DFT results

GFN1-xTB (tight binding) predicts that hexagonal gallium(III) phosphide (P-6m2) has a volume of the unit cell of 38.91 Å³ and a number of formula units Z of 1. r²SCAN predicts that trigonal magnesium cadmium zinc sulfide MgCd4Zn3S8 (P3m1) has a volume of the unit cell of 365.1 Å³ and a number of formula units Z of 1. GGA-PBEsol gives tetragonal magnesium cobalt silicide Mg2Co2Si (P4/mbm) a volume of the unit cell (10 atoms) of 139.2 Å³. PET-OMat-S (machine-learned potential) gives orthorhombic Sr-Zn-In compound SrZnIn3 (Fmm2) a volume of the unit cell of 537.1 Å³, a number of atoms in the cell of 20 and a volume per atom of 26.85 Å³. GGA-PBEsol gives tetragonal tungsten molybdenum silicide W2MoSi (P42/mmc) a volume of the unit cell of 116.7 Å³ and a number of formula units Z of 2. r²SCAN gives SrCuScS3 (Cmcm) a volume of the unit cell (Z = 4) of 481.2 Å³ and a volume per atom of 20.05 Å³. PET-MAD-S 1.6 (machine-learned potential) gives Si4Ge3C (P-43m) a volume of the unit cell of 143.8 Å³ and a number of formula units Z of 1. r2SCAN+rVV10 predicts that potassium-exchanged natrolite (K2Al2Si3O10·2H2O) has a volume of the unit cell (Z = 8) of 2510 Å³. PET-OMat-S (machine-learned potential) predicts that cubic lead telluride PbTe2 (Pa-3) has a volume of the unit cell of 472.3 Å³ and a number of atoms in the cell of 12. r²SCAN gives Hf2ZrInB (P4/mmm) a volume of the unit cell of 97.90 Å³ and a number of formula units Z of 1. HSE predicts that MgHgBe2Te4 (R3m) has a volume of the unit cell (hexagonal axes, 24 atoms) of 674.5 Å³ and a volume per atom of 28.10 Å³. GGA-PBE gives trigonal Ge1 Si3 (P3m1) a volume of the unit cell of 169.0 Å³ and a number of formula units Z of 2. r2SCAN+D3(BJ) gives monoclinic Al2 Ga2 Se5 Te1 (Cm) a volume of the unit cell (20 atoms) of 478.6 Å³. GGA-PBEsol gives tetragonal Co-Ag-Cu compound CoAg2Cu (P4/mmm) a volume of the unit cell (4 atoms) of 55.46 Å³ and a volume per atom of 13.87 Å³. r²SCAN predicts that triclinic copper(II) tungstate has a volume of the unit cell of 133.6 Å³ and a number of formula units Z of 2. r²SCAN gives cubic lead hafnate (Pm-3m) a volume of the unit cell of 69.86 Å³ and a number of atoms in the cell of 5. SevenNet-l3i5+D3(BJ) (machine-learned potential) gives hexagonal Mo1 S1 Se1 (P-6m2) a volume of the unit cell of 110.9 Å³ and a number of atoms in the cell of 6. GGA-PBEsol gives IrCu3 (I4/mmm) a volume of the unit cell of 97.33 Å³ and a number of atoms in the cell of 8. r2SCAN+U gives monoclinic F1 Fe1 O3 Se1 (P21/c) a volume of the unit cell of 310.3 Å³ and a number of formula units Z of 4. GGA-PBE predicts that monoclinic Hf-Nb compound Hf5Nb (Cm) has a volume of the unit cell (12 atoms) of 262.2 Å³. PET-OMAD-S (machine-learned potential) gives hexagonal titanium molybdenum nitride TiMo3N4 (P-6m2) a volume of the unit cell (Z = 1) of 77.62 Å³ and a volume per atom of 9.703 Å³. rVV10 predicts that orthorhombic indium gallium selenide InGaSe2 (Pmm2) has a volume of the unit cell of 452.5 Å³ and a number of formula units Z of 4. HSEsol gives chalcopyrite cadmium tin arsenide a volume of the unit cell of 440.2 Å³ and a number of atoms in the cell of 16. HSE gives orthorhombic yttrium palladium cadmium germanide YPdCdGe2 (F222) a volume of the unit cell of 388.6 Å³ and a number of atoms in the cell of 20. r²SCAN predicts that triclinic Ba3 C1 S1 (P-1) has a volume of the unit cell (40 atoms) of 1614 Å³ and a volume per atom of 40.34 Å³. r²SCAN predicts that tetragonal Al1 La2 Mn2 Na2 O10 (I4/mmm) has a volume of the unit cell (34 atoms) of 391.0 Å³. r2SCANh predicts that trigonal potassium hexafluoropalladate(IV) (P-3m1) has a volume of the unit cell of 129.4 Å³ and a number of atoms in the cell of 9. GGA-PBEsol predicts that tetragonal Co-Zn compound Co4Zn (I4/m) has a volume of the unit cell (10 atoms) of 108.2 Å³ and a volume per atom of 10.82 Å³. r²SCAN predicts that tetragonal gallium rhodium tantalum oxide GaRhTaO6 (P42nm) has a volume of the unit cell (Z = 2) of 193.3 Å³. r²SCAN predicts that orthorhombic barium germanide Ba3Ge5 (Cmcm) has a volume of the unit cell of 934.7 Å³, a number of formula units Z of 4 and a volume per atom of 29.21 Å³. r2SCAN+rVV10 predicts that monoclinic C12H4Br4O2 (P21/c) has a volume of the unit cell of 626.1 Å³, a number of formula units Z of 2 and a volume per atom of 14.23 Å³. GGA-PBEsol predicts that Ga4SnSiO10 (Amm2) has a volume of the unit cell of 351.7 Å³ and a number of formula units Z of 2.